Computed values

K2TeCl4I2 (space group I4/m) by hybrid DFT (HSE06) => unit cell volume (Z = 2) 657.0 Å³